Computed values

[DFT-r2SCAN] Mo3Co2AsN (Fd-3m): total spin moment = 2.43 μB per formula unit
[r2SCAN+rVV10] ZrCr₂ZnSe₆ (#74): total spin moment = 3.0 μB per formula unit
[AM05] L12 NiPt3 (Pm-3m) (remark: other calculations of this phase find no net moment): total spin moment = 0.97 μB per formula unit
[DFT-r2SCAN] W₁₁Pr₄Ra₉O₄₈ (#1) (remark: 4f moments left out): total spin moment = 0.00 μB per formula unit
[BEEF-vdW] Fe3Pd4 (C2/m): total spin moment = 10.08 μB per formula unit
[r2SCAN+rVV10] Na3UCl7 (P63mc) (remark: the magnetic order is undecided): total spin moment = 2.00 μB per formula unit
[PBE+D3(BJ)] CuCoS2 (P-6m2) (remark: another spin order may be lower): total spin moment = 1.71 μB per formula unit
[DFT-r2SCAN] CrMgTeO₆ (#163): total spin moment = 2.00 μB per formula unit
[r2SCAN+U] V₂SnTl₃F₉ (#164): total spin moment = 0.00 μB per formula unit
[DFT-r2SCAN] Ce2SbS5Br (P21/c): total spin moment = 2.00 μB per formula unit
[DFT-r2SCAN] orthorhombic NdBO₃ (remark: 4f moments left out): total spin moment = 0.00 μB per formula unit
[DFT-PBE] CdMnTe2 (P3m1) (remark: not the ground state): total spin moment = 5.0 μB per formula unit
[r2SCAN+rVV10] pyrochlore Hf₂La₂O₇: total spin moment = 0.00 μB per formula unit
[rev-vdW-DF2] TlIrBr6 (R-3): total spin moment = 0.00 μB per formula unit
[PBE0] AgNbO3 (R-3): total spin moment = 0.00 μB per formula unit
[DFT-PBEsol] Al₄AgCo₂ (#166) (remark: another spin order may be lower): total spin moment = 1.16 μB per formula unit
[DFT-r2SCAN] FeSc₃Si₃ (#12): total spin moment = 0.00 μB per formula unit
[DFT-r2SCAN] GaRu₃Ge₂ (#19): total spin moment = 0.00 μB per formula unit
[r2SCAN+rVV10] CdBi₄Se₇ (#164): total spin moment = 0.00 μB per formula unit
[r2SCAN+rVV10] Mo₆MgBaS₈ (#1): total spin moment = 0.00 μB per formula unit
[PBE+U] Ga₃RuGd₂ (#194) (remark: another spin order may be lower): total spin moment = 14.54 μB per formula unit
[DFT-r2SCAN] Nd3Ga5O12 (Ia-3d) (remark: 4f moments left out): total spin moment = 0.00 μB per formula unit
[DFT-r2SCAN] Ga₂ThB₂ (#139): total spin moment = 0.00 μB per formula unit
[DFT-r2SCAN] Fe3PdPtNi7 (Pmmm) (remark: another spin order may be lower): total spin moment = 15.45 μB per formula unit